First-principles data

Calculations on hexagonal LiAgTe [#186] with PBE yield an enthalpy of formation of -0.52 eV per atom. Calculations on cubic LaPd3B [#221] with r2SCAN yield an enthalpy of formation of -0.56 eV per atom. Calculations on CoAgAl3 [P3m1] with PBE (remark: doubtful: it includes the strain energy of another functional's geometry) yield an enthalpy of formation of -0.27 eV per atom. With r2SCAN, we obtain for K2NiVCl6 [P21/c] an enthalpy of formation of -1.71 eV per atom. With r2SCAN, we obtain for tetragonal MoReSi4 [#123] an enthalpy of formation of -0.33 eV per atom. With r2SCAN, we obtain for monoclinic WAs2 (tungsten diarsenide) [#12] an enthalpy of formation of -0.07 eV per atom. In the lab, TiSi2 (Fddd) shows a formation enthalpy of -42.9 kcal/mol, or -0.62 eV/atom (298 K). With PBEsol, we obtain for TiSi2 [I4/mcm] an enthalpy of formation of -0.11 eV per atom. Calculations on half-Heusler titanium cobalt antimonide with PBE yield an enthalpy of formation of -0.66 eV per atom.